K2CaCdSb2 in P-4m2 | r²SCAN+rVV10 | number of electrons in occupied 5p states per Sb atom: 4.7 | barycentre of the filled part of the Sb 5p band referenced to the valence band edge E_v: -0.98 eV
AuCu2Pd in I4/mmm, no. 139 | DFT (r2SCAN) | number of electrons in occupied 4d states per Pd atom: 9.5 | centre of gravity of the occupied Pd 4d states with respect to the Fermi energy: -2.67 eV | number of electrons in occupied 3d states per Cu atom: 9.8 | centre of gravity of the occupied Cu 3d states with respect to the Fermi energy: -2.29 eV | number of electrons in occupied 5d states per Au atom: 9.7 | centre of gravity of the occupied Au 5d states with respect to the Fermi energy: -4.75 eV
ScCuS2 in C2/m, no. 12 | DFT (r2SCAN) | number of electrons in occupied 3d states per Cu atom: 9.7 | barycentre of the filled part of the Cu 3d band referenced to the valence band edge E_v: -2.06 eV | number of electrons in occupied 3d states per Sc atom: 1.7 | number of electrons in occupied 3p states per S atom: 4.9 | barycentre of the filled part of the S 3p band referenced to the valence band edge E_v: -3.61 eV
SnYLa in I4/mmm, no. 139 | DFT (r2SCAN) | number of electrons in occupied 5s states per Sn atom: 1.4 | centre of gravity of the occupied Sn 5s states with respect to the Fermi energy: -7.16 eV | number of electrons in occupied 5p states per Sn atom: 3.2 | centre of gravity of the occupied Sn 5p states with respect to the Fermi energy: -1.77 eV
Ba2N2S in C2/c, no. 15 | r²SCAN+rVV10 | number of electrons in occupied 5p states per Ba atom: 6.0 | barycentre of the filled part of the Ba 5p band referenced to the valence band edge E_v: -13.31 eV | number of electrons in occupied 2p states per N atom: 3.6 | barycentre of the filled part of the N 2p band referenced to the valence band edge E_v: -5.32 eV | number of electrons in occupied 3p states per S atom: 5.3 | barycentre of the filled part of the S 3p band referenced to the valence band edge E_v: -2.46 eV
KRh2In9 in P6/mmm | DFT (r2SCAN) | number of electrons in occupied 5p states per In atom: 2.0 | centre of gravity of the occupied In 5p states with respect to the Fermi energy: -3.18 eV
ZrHf2C3 in Pnma, no. 62 | DFT (r2SCAN) | number of electrons in occupied 5d states per Hf atom: 2.7 | number of electrons in occupied 4d states per Zr atom: 2.7 | number of electrons in occupied 2p states per C atom: 3.3 | centre of gravity of the occupied C 2p states with respect to the Fermi energy: -2.74 eV
V10Ge3Si3 in Fmm2, no. 42 | DFT (r2SCAN) | number of electrons in occupied 3d states per V atom: 4.0 | centre of gravity of the occupied V 3d states with respect to the Fermi energy: -1.81 eV | number of electrons in occupied 4s states per Ge atom: 1.3 | centre of gravity of the occupied Ge 4s states with respect to the Fermi energy: -9.80 eV | number of electrons in occupied 4p states per Ge atom: 3.1 | centre of gravity of the occupied Ge 4p states with respect to the Fermi energy: -4.06 eV
Zr2CrIn in P4/mmm | DFT (r2SCAN) | number of electrons in occupied 4d states per Zr atom: 3.1 | centre of gravity of the occupied Zr 4d states with respect to the Fermi energy: -1.82 eV | number of electrons in occupied 3d states per Cr atom: 5.1 | centre of gravity of the occupied Cr 3d states with respect to the Fermi energy: -1.56 eV | number of electrons in occupied 5s states per In atom: 1.1 | centre of gravity of the occupied In 5s states with respect to the Fermi energy: -6.20 eV
yttrium monotelluride in P6_3/mmc, no. 194 | r²SCAN+rVV10 | number of electrons in occupied 4d states per Y atom: 2.3 | number of electrons in occupied 5s states per Te atom: 1.6 | centre of gravity of the occupied Te 5s states with respect to the Fermi energy: -12.92 eV | number of electrons in occupied 5p states per Te atom: 4.5 | centre of gravity of the occupied Te 5p states with respect to the Fermi energy: -4.61 eV
Ir2NiTe4 in Fd-3m, no. 227 | DFT (r2SCAN) | number of electrons in occupied 5d states per Ir atom: 8.0 | centre of gravity of the occupied Ir 5d states with respect to the Fermi energy: -3.03 eV | number of electrons in occupied 3d states per Ni atom: 9.0 | centre of gravity of the occupied Ni 3d states with respect to the Fermi energy: -1.70 eV | number of electrons in occupied 5s states per Te atom: 1.8 | centre of gravity of the occupied Te 5s states with respect to the Fermi energy: -12.21 eV
Hf2NiGe in P21/m | DFT (r2SCAN) | number of electrons in occupied 4p states per Ge atom: 3.2 | centre of gravity of the occupied Ge 4p states with respect to the Fermi energy: -3.20 eV
TaScBa2S6 in R-3m, no. 166 | DFT (r2SCAN) | number of electrons in occupied 5p states per Ba atom: 6.0 | barycentre of the filled part of the Ba 5p band referenced to the valence band edge E_v: -12.96 eV | number of electrons in occupied 3d states per Sc atom: 1.8 | number of electrons in occupied 5d states per Ta atom: 3.6 | number of electrons in occupied 3p states per S atom: 4.9 | barycentre of the filled part of the S 3p band referenced to the valence band edge E_v: -2.42 eV
MnYTe3 in P2_1/m, no. 11 | r²SCAN+rVV10 | number of electrons in occupied 4d states per Y atom: 2.0 | number of electrons in occupied 3d states per Mn atom: 5.4 | centre of gravity of the occupied Mn 3d states with respect to the Fermi energy: -3.50 eV | number of electrons in occupied 5s states per Te atom: 1.8 | centre of gravity of the occupied Te 5s states with respect to the Fermi energy: -11.16 eV | number of electrons in occupied 5p states per Te atom: 4.6
InZnPdNi in F-43m, no. 216 | DFT (r2SCAN) | number of electrons in occupied 3d states per Ni atom: 9.0 | centre of gravity of the occupied Ni 3d states with respect to the Fermi energy: -1.55 eV | number of electrons in occupied 4d states per Pd atom: 9.4 | centre of gravity of the occupied Pd 4d states with respect to the Fermi energy: -3.57 eV | number of electrons in occupied 3d states per Zn atom: 10 | centre of gravity of the occupied Zn 3d states with respect to the Fermi energy: -7.53 eV
Cu2BiPrO2Se2 in P4mm, no. 99 | DFT (r2SCAN) | number of electrons in occupied 3d states per Cu atom: 9.8 | barycentre of the filled part of the Cu 3d band referenced to the valence band edge E_v: -2.00 eV | number of electrons in occupied 2p states per O atom: 4.9 | barycentre of the filled part of the O 2p band referenced to the valence band edge E_v: -4.17 eV | number of electrons in occupied 4p states per Se atom: 4.9 | barycentre of the filled part of the Se 4p band referenced to the valence band edge E_v: -3.52 eV